Calculated properties

DFT (PBEsol) gives trigonal Ni2Cu (P-3m1) a unit cell volume of 31.96 Å³ and a number of atoms in the cell of 3. DFT (PBEsol) predicts that τ-MnAl has a unit cell volume (2 atoms) of 25.53 Å³ and a volume per atom of 12.76 Å³. revPBE gives rhombohedral IrCo3Si4 (R3) a unit cell volume (hexagonal axes) of 283.4 Å³ and a number of formula units Z of 3. DFT (r2SCAN) gives Hf2SnC MAX phase (P63/mmc) a unit cell volume of 138.6 Å³ and a number of atoms in the cell of 8. PET-OMat-S (machine-learned potential) gives orthorhombic La4Sc4Ge4CN (Cmmm) a unit cell volume (Z = 2) of 637.2 Å³ and a volume per atom of 22.76 Å³. r²SCAN+rVV10 predicts that orthorhombic Ni4SnAs3 (Imm2) has a unit cell volume of 232.6 Å³ and a number of atoms in the cell of 16. r²SCAN+U predicts that CoAl3O6 (R3) has a unit cell volume (hexagonal axes, Z = 3) of 255.3 Å³. DFT (r2SCAN) predicts that orthorhombic LiGaSiO4 (Fdd2) has a unit cell volume of 728.6 Å³, a number of formula units Z of 8 and a volume per atom of 13.01 Å³.